Within WC, CuPtAl3 (P2/m) (1/1 superlattice) is found to have a density of states within about 0.4 eV of the Fermi level of 0.207 states/eV per atom.
Within WC, ZrScRh10 (C2/m) is found to have a density of states within about 0.4 eV of the Fermi level of 1.152 states/eV per atom.